Simulation summary

Ni8RuRh2 (C2/m, #12)
functional: r2SCAN
atomic volume: 11.6 Å^3/atom

Cr2TiS4 (C2/m, #12)
functional: r2SCAN
one-dimensional rms displacement of Cr atoms at 298 K: 0.073 Å
one-dimensional rms displacement of Ti atoms at 298 K: 0.077 Å
one-dimensional rms displacement of S atoms at 298 K: 0.076 Å

β-GaSe, vacant selenium site, at the chemical potential limit most favorable to the defect
functional: r²SCAN+rVV10 with HSE06 band edges
defect formation energy of the +2 charge state for E_F at the valence band edge: 2.42 eV
defect formation energy of the +1 charge state for E_F at the valence band edge: 2.13 eV
defect formation energy of the 0 charge state for E_F at the valence band edge: 1.73 eV
defect formation energy of the -1 charge state for E_F at the valence band edge: 2.81 eV
defect formation energy of the -2 charge state for E_F at the valence band edge: 4.28 eV

W6Fe6C (Fd-3m, #227)
functional: r2SCAN
Curie temperature: 848 K
magnetic transition temperature (MFA): 1210 K
Weiss temperature: 1190 K
magnon band width: 384 meV
expt.: Curie-Weiss temperature = 28 K (η-carbide type, Curie-Weiss susceptibility fit)

Mg2Pd3Au3 (Pmm2, #25), m/n superlattice, m = 1, n = 1
functional: EAM (force field)
highest Γ-point phonon frequency of the simulation cell: 316.1 cm-1

ordered La2Sn0.5Ge0.5Te (P2/m, #10)
functional: r²SCAN+rVV10
enthalpy of formation: -1.45 eV per atom

VSbTe4 (C2/m)
functional: r²SCAN+rVV10
modulus of rigidity (G): 13.9 GPa
modulus of elasticity in tension: 36.2 GPa
Poisson's ratio σ: 0.31
density ρ: 6.31 g/cm^3
inverse volume compressibility: 27.0 GPa
universal anisotropy: 2.9

In2Te2S (C2/m, #12)
functional: HSE06
calculated band gap energy E_g of the free-standing monolayer: 2.10 eV

C20H14F4I2N4O2 (P-1, #2)
functional: r²SCAN+rVV10
enthalpy of formation: -0.24 eV per atom

Ba4Ir3O10 (Cmce, #64)
functional: r2SCAN
mean net atomic charge of Ba from Bader analysis: 1.61 e
mean net atomic charge of Ir from Bader analysis: 1.64 e
mean net atomic charge of O from Bader analysis: -1.13 e

Y2(CN2)3 (C2/m, #12), nitrogen self-interstitial
functional: DD-RSH-CAM
remark: further charges may be stable
charge-state transition level (−/3−) referenced to the VBM: 3.56 eV
charge-state transition level (−/3−) under the CBM: 0.98 eV

Ag2BeGeSe4 (I-4, #82)
functional: r2SCAN
electron DOS effective mass: 0.15 m0
electron effective density of states (Nc) at 300 K: 1.5e+18 cm^-3
energy of the next conduction band above the lowest one: 1.38 eV
m_h: 0.72 m0
DOS effective mass m*_DOS (holes): 0.88 m0
effective density of states at the valence band edge at 300 K: 2.1e+19 cm^-3